Calculated properties

Pb3ZnSe3Te (Pmm2)
functional: MACE-MPA-0 (machine-learned potential)
unit cell volume (Z = 1): 299.9 Å³

CoZn4 (P213)
functional: r²SCAN
unit cell volume: 262.0 Å³
number of atoms in the cell: 20
volume per atom: 13.10 Å³

Mo2GaC (C2/m)
functional: r²SCAN
unit cell volume (16 atoms): 213.4 Å³

BTa2Zr (C2/m)
functional: r²SCAN
unit cell volume: 136.3 Å³
number of formula units Z: 2

Co3Ga9Tm2 (Cmcm)
functional: r²SCAN
unit cell volume (Z = 4): 845.6 Å³

Nb2Si2TiZr (I4mm)
functional: PBEsol
unit cell volume: 202.9 Å³
number of atoms in the cell: 12

Na3Te4V (P-43m)
functional: r²SCAN
unit cell volume (Z = 1): 428.5 Å³

HfMgN2 (R-3m)
functional: r²SCAN
unit cell volume (hexagonal axes, Z = 3): 134.5 Å³
volume per atom: 11.21 Å³

BiO7Sm3 (Amm2)
functional: r²SCAN
unit cell volume: 639.3 Å³
number of atoms in the cell: 44

NO2PbTa (Imma)
functional: HSE06
unit cell volume: 266.1 Å³
number of formula units Z: 4

CaZnUO5 (Pm)
functional: r²SCAN
unit cell volume (Z = 10): 999.2 Å³

GeMn6Si (P4/mmm)
functional: r²SCAN
unit cell volume: 99.44 Å³
number of formula units Z: 1

Sc2AuZn16 (R3m)
functional: r²SCAN
unit cell volume (hexagonal axes, Z = 3): 857.9 Å³

AsBiLa4PSb (P2/m)
functional: r²SCAN
unit cell volume: 258.3 Å³
number of formula units Z: 1

C10H4Cl8N2Zn (P42nm)
functional: r2SCAN+rVV10
unit cell volume: 797.0 Å³
number of formula units Z: 2
volume per atom: 15.94 Å³

Al2As5In4Sb (P1)
functional: PBEsol
remark: doubtful: it relaxed to a cell whose proportions differ from the given one's by over 8%
unit cell volume (12 atoms): 328.3 Å³
volume per atom: 27.36 Å³